Calculations on the (110) surface of AuAgIn (I4mm) (12.6 Å film) with GGA-PBEsol yield a workfunction of 4.6 eV.

With r²SCAN, we obtain for a Zr<sub>4</sub>CN<sub>3</sub>(210) slab (Pm-3m) (outermost layer Zr<sub>2</sub>N<sub>2</sub>, subsurface Zr<sub>2</sub>CN) a workfunction of 2.3 eV.

With r²SCAN, we obtain for an AlCo<sub>2</sub>Si<sub>2</sub>(11-20) slab (P-3m1) (non-spin-polarized) a workfunction of 5.0 eV.

Calculations on a (001) film of Ni<sub>2</sub>CoMo (approximately 8 Å in thickness, {0001}-oriented in the parent hexagonal frame, platinum in place of the outermost cobalt) with HSE yield a workfunction of 5.4 eV.

Calculations on the (010) surface of Sc4InAl3 (Pmma) (ending in InAl over 2 Sc) with r²SCAN yield a workfunction of 4.2 eV.

Calculations on a Heusler InPd<sub>2</sub>Dy(110) slab (4.7 Å slab) with PBEsol+SOC yield a workfunction of 3.3 eV.

With GGA-PBEsol, we obtain for an InPd<sub>2</sub>Th<sub>2</sub>(100) slab (P4/mbm) (15.6 Å slab) a workfunction of 3.2 eV.

Calculations on a L10 CuNi(001) slab (outermost layer Ni, subsurface Cu) with r²SCAN yield a workfunction of 4.8 eV.

With r²SCAN+rVV10, we obtain for a Pd<sub>3</sub>MnBa<sub>2</sub>Sb<sub>4</sub>(100) slab (P-4m2) (outermost layer BaPd<sub>2</sub>Sb<sub>2</sub>, subsurface BaMnPdSb<sub>2</sub>) a workfunction of 3.9 eV.

Calculations on a Bi<sub>2</sub>AuTh<sub>4</sub>As(113) slab (P4/mmm) with r²SCAN+rVV10 yield a workfunction of 3.6 eV.

With r²SCAN, we obtain for a VTi<sub>4</sub>Ge<sub>3</sub>(10-12) slab (P-31m) a workfunction of 4.3 eV.

With r²SCAN+rVV10, we obtain for a BiGe<sub>4</sub>Te<sub>5</sub>(001) slab (Immm) (outermost layer Ge, subsurface Te, Te, Ge and Ge) a workfunction of 4.5 eV.

With r²SCAN, we obtain for an Al<sub>3</sub>Zr<sub>5</sub>C(10-11) slab (P6<sub>3</sub>/mcm) (outermost layer half a layer of ZrAl, subsurface ZrAl and Zr) a workfunction of 3.6 eV.

With r²SCAN, we obtain for the (001) surface of CaNi2As2 (I4/mmm) (ending in half a plane of Ca over As) a workfunction of 2.5 eV.

With r²SCAN, we obtain for an Al<sub>4</sub>CuIrBa<sub>2</sub>(010) slab (Amm2) (outermost layer Al4CuIrBa2, subsurface Al4CuIrBa2) a workfunction of 3.7 eV.

With r²SCAN, we obtain for an ordered Sr<sub>0.25</sub>Ca<sub>0.75</sub>Mg<sub>2</sub>(01-12) slab (R3m) (outermost layer 6 Mg, subsurface SrCa) a workfunction of 3.8 eV.

With r²SCAN, we obtain for an Al<sub>3</sub>FeSc<sub>4</sub>(110) slab (P4/mmm) a workfunction of 3.8 eV.

With optB88-vdW, we obtain for a NbTiCAs(11-20) slab (P-6m2) (6.5 Å slab) a workfunction of 4.0 eV.

Calculations on a Mn<sub>2</sub>LaSi<sub>2</sub>(105) slab (I4/mmm) with r²SCAN yield a workfunction of 3.5 eV.

With HSE, we obtain for an Al<sub>2</sub>CuNi<sub>3</sub>(101) slab (P4/mmm) (8.2 Å slab) a workfunction of 4.2 eV.

Calculations on the (010) surface of SrRh2Al10 (Cmcm) with r²SCAN yield a workfunction of 4.3 eV.

Calculations on a Zn<sub>3</sub>Ca<sub>2</sub>Sr<sub>2</sub>(10-11) slab (R-3m) (8.9 Å slab) with HSE yield a workfunction of 2.8 eV.

With r²SCAN+U, we obtain for a WNb<sub>9</sub>O<sub>25</sub>(100) slab (C2) (outermost layer O, subsurface Nb, O (out of NbO), half a layer of O, Nb (out of NbO), O, O and O) a workfunction of 3.7 eV.

With r²SCAN, we obtain for a BiAuZr<sub>6</sub>(100) slab (Pm-3) (outermost layer Zr, subsurface Zr<sub>2</sub>Au) a workfunction of 3.4 eV.

Calculations on the (0001) surface of HfNbC2 (R-3m) (ending in half a plane of Hf over C) with r²SCAN yield a workfunction of 3.5 eV.

Calculations on a SnCuMg(110) slab (F-43m) with r²SCAN yield a workfunction of 4.3 eV.

With RPBE, we obtain for a RhNi<sub>3</sub>Ge<sub>4</sub>(102) slab (P2<sub>1</sub>/m) (non-spin-polarized) a workfunction of 4.7 eV.

With GGA-PBEsol, we obtain for a Ta<sub>2</sub>Zr<sub>3</sub>N<sub>4</sub>(10-15) slab (P6<sub>3</sub>/mmc) a workfunction of 3.8 eV.

Calculations on the (0001) surface of Ni3C (R-3c) (ending in 3 Ni over C) with r²SCAN yield a workfunction of 5.1 eV.

Calculations on an AlCo<sub>2</sub>Zr<sub>2</sub>(010) slab (Immm) (7.8 Å slab) with DFT-LDA yield a workfunction of 4.5 eV.

Calculations on a CoLa<sub>3</sub>(001) slab (Pnma) (16.2 Å slab) with r²SCAN yield a workfunction of 2.5 eV.

Calculations on the (113) facet of tetragonal U2RhIn8 (P4/mmm, tetragonal) (2 In termination above UIn) with r²SCAN yield a workfunction of 4.0 eV.